First-principles data

crystal, symmetry, theory, result
rock-salt lithium hydride, -, r2SCAN, unit-cell volume 65.31 Å³; number of formula units Z 4
(NH4)2C2O4·H2O, #18, r2SCAN+rVV10, unit-cell volume 296.8 Å³; number of formula units Z 2
4H-germanium, #194, LDA, unit-cell volume 178.3 Å³; number of atoms in the cell 8
InScB2P4, I-42m, r2SCAN, unit-cell volume (Z = 2) 274.5 Å³
Au2SnBi, #59, r2SCAN, unit-cell volume 194.6 Å³; number of atoms in the cell 8; volume per atom 24.32 Å³
AsSe2, #5, r2SCAN+rVV10, unit-cell volume (Z = 4) 320.5 Å³; volume per atom 26.71 Å³
KGeTaS5, #2, r2SCAN, unit-cell volume 405.3 Å³; number of atoms in the cell 16
Sr2YAlAg2Se6, #8, SevenNet-l3i5 (machine-learned potential), unit-cell volume 602.3 Å³; number of atoms in the cell 24; volume per atom 25.10 Å³
Sn2PbSi, #25, PBEsol, unit-cell volume (Z = 1) 128.7 Å³
Ti2Al3, P4/m, LAK, unit-cell volume (Z = 2) 161.7 Å³
CsRbTe3, #36, PET-OMAD-S (machine-learned potential), unit-cell volume (Z = 4) 817.7 Å³
hexagonal phosphoric anhydride, -, PBE, unit-cell volume (hexagonal axes) 1631 Å³; number of atoms in the cell 84
KBaCu2P2, #164, r2SCAN, unit-cell volume (6 atoms) 137.8 Å³
HfNiTi2Si4, #6, HISS+SOC, unit-cell volume 120.3 Å³; number of formula units Z 1
TiV3O6, #146, PBEsol, "unit-cell volume (hexagonal axes, 30 atoms) 290.3 Å³; volume per atom 9.678 Å³"
Ti3Zn, #221, r2SCAN, unit-cell volume 64.00 Å³; number of formula units Z 1; volume per atom 16.00 Å³